DFT results

Q: What does derived from AMSET without the carriers' screening of phonons (r2SCAN's bands fitted to HSE06's, with spin-orbit coupling), and from the phonons' Boltzmann equation (r2SCAN+rVV10) give for Ag2BeGeTe4 (I-4) (temperature: 300, bands: hse06, carriers: electrons, doping: 19)?
A: The ZT at optimal n-type doping (T = 300 K, calculated κ_L) is 0.23.